At the r2SCAN+rVV10 shifted to the HSE06 gap level, Ga3AsSe3 (#8) shows a computed energy difference ΔE (absorption onset minus band gap) of 0.69 eV, a photon energy hν at the 10 per micron onset of direct absorption of 2.97 eV, a direct-transition absorption coefficient α(589 nm) of 1.8 per μm and an ideal solar cell efficiency η (thickness L = 0.5 μm, direct absorption) of 20.5 %. At the r2SCAN+rVV10 shifted to the HSE06 gap level, Bi2RbCs5 (#187) shows a computed energy difference ΔE (absorption onset minus band gap) of 0.36 eV, a photon energy hν at the 10 per micron onset of direct absorption of 1.32 eV, a direct-transition absorption coefficient α(589 nm) of 26 per μm and an ideal solar cell efficiency η (thickness L = 0.5 μm, direct absorption) of 4.2 %. According to r2SCAN+rVV10 shifted to the HSE06 gap, NpYRb2S4 (#10) has a computed energy difference ΔE (absorption onset minus band gap) of 0.10 eV, a photon energy hν at the 10 per micron onset of direct absorption of 2.71 eV, a direct-transition absorption coefficient α(589 nm) of 0.78 per μm and an ideal solar cell efficiency η (thickness L = 0.5 μm, direct absorption) of 19.4 %. At the r2SCAN+U shifted to the HSE06 gap level, Fe4YBaO7 (#4) shows a computed energy difference ΔE (absorption onset minus band gap) of 0.02 eV, a photon energy hν at the 10 per micron onset of direct absorption of 3.68 eV, a direct-transition absorption coefficient α(589 nm) of 0.00 per μm and an ideal solar cell efficiency η (thickness L = 0.5 μm, direct absorption) of 13.9 %. According to r2SCAN+U shifted to the HSE06 gap, tetratitanium heptoxide (#12) has a computed energy difference ΔE (absorption onset minus band gap) of 0.14 eV, a photon energy hν at the 10 per micron onset of direct absorption of 4.12 eV, a direct-transition absorption coefficient α(589 nm) of 0.00 per μm and an ideal solar cell efficiency η (thickness L = 0.5 μm, direct absorption) of 14.3 %. At the r2SCAN shifted to the HSE06 gap level, YVRh2Bi2 (Pmn21) shows a computed energy difference ΔE (absorption onset minus band gap) of 0.50 eV, a photon energy hν at the 10 per micron onset of direct absorption of 1.57 eV, a direct-transition absorption coefficient α(589 nm) of 67 per μm and an ideal solar cell efficiency η (thickness L = 0.5 μm, direct absorption) of 19.9 %. At the r2SCAN shifted to the HSE06 gap level, Na3Ca3InP4 (P63mc) shows a computed energy difference ΔE (absorption onset minus band gap) of 0.27 eV, a photon energy hν at the 10 per micron onset of direct absorption of 2.91 eV, a direct-transition absorption coefficient α(589 nm) of 1.6 per μm and an ideal solar cell efficiency η (thickness L = 0.5 μm, direct absorption) of 21.4 %. According to r2SCAN+U shifted to the HSE06 gap, MoInMg2O6 (#1) has a computed energy difference ΔE (absorption onset minus band gap) of 0.24 eV, a photon energy hν at the 10 per micron onset of direct absorption of 3.70 eV, a direct-transition absorption coefficient α(589 nm) of 8.0 per μm and an ideal solar cell efficiency η (thickness L = 0.5 μm, direct absorption) of 14.8 %. At the r2SCAN+rVV10 shifted to the HSE06 gap level, PuH2Cl6 (C2/c) shows a computed energy difference ΔE (absorption onset minus band gap) of 0.13 eV, a photon energy hν at the 10 per micron onset of direct absorption of 4.03 eV, a direct-transition absorption coefficient α(589 nm) of 0.00 per μm and an ideal solar cell efficiency η (thickness L = 0.5 μm, direct absorption) of 12.0 %. At the r2SCAN+U shifted to the HSE06 gap level, KCrCO7P (#4) shows a computed energy difference ΔE (absorption onset minus band gap) of 0.11 eV, a photon energy hν at the 10 per micron onset of direct absorption of 2.65 eV, a direct-transition absorption coefficient α(589 nm) of 0.00 per μm and an ideal solar cell efficiency η (thickness L = 0.5 μm, direct absorption) of 13.8 %. At the r2SCAN shifted to the HSE06 gap level, CdHgO2 (#166) shows a computed energy difference ΔE (absorption onset minus band gap) of 1.01 eV, a photon energy hν at the 10 per micron onset of direct absorption of 3.99 eV, a direct-transition absorption coefficient α(589 nm) of 0.16 per μm and an ideal solar cell efficiency η (thickness L = 0.5 μm, direct absorption) of 8.6 %. According to r2SCAN shifted to the HSE06 gap, Cr2AgTbO8 (#119) (remark: 4f levels left out) has a computed energy difference ΔE (absorption onset minus band gap) of 0.44 eV, a photon energy hν at the 10 per micron onset of direct absorption of 3.13 eV, a direct-transition absorption coefficient α(589 nm) of 0.00 per μm and an ideal solar cell efficiency η (thickness L = 0.5 μm, direct absorption) of 6.7 %. According to r2SCAN+rVV10 shifted to the HSE06 gap, SrAs2S4 (#9) has a computed energy difference ΔE (absorption onset minus band gap) of 0.20 eV, a photon energy hν at the 10 per micron onset of direct absorption of 2.94 eV, a direct-transition absorption coefficient α(589 nm) of 0.00 per μm and an ideal solar cell efficiency η (thickness L = 0.5 μm, direct absorption) of 8.6 %. At the r2SCAN+rVV10 shifted to the HSE06 gap level, BaAsSe3 (#14) shows a computed energy difference ΔE (absorption onset minus band gap) of 0.14 eV, a photon energy hν at the 10 per micron onset of direct absorption of 2.63 eV, a direct-transition absorption coefficient α(589 nm) of 0.00 per μm and an ideal solar cell efficiency η (thickness L = 0.5 μm, direct absorption) of 10.7 %. At the r2SCAN shifted to the HSE06 gap level, KRuO4 (I41/a) shows a computed energy difference ΔE (absorption onset minus band gap) of 0.17 eV, a photon energy hν at the 10 per micron onset of direct absorption of 1.77 eV, a direct-transition absorption coefficient α(589 nm) of 2.5 per μm and an ideal solar cell efficiency η (thickness L = 0.5 μm, direct absorption) of 9.7 %. According to r2SCAN shifted to the HSE06 gap, NbCu2NaS4 (#40) has a computed energy difference ΔE (absorption onset minus band gap) of 0.26 eV, a photon energy hν at the 10 per micron onset of direct absorption of 3.20 eV, a direct-transition absorption coefficient α(589 nm) of 0.00 per μm and an ideal solar cell efficiency η (thickness L = 0.5 μm, direct absorption) of 5.3 %.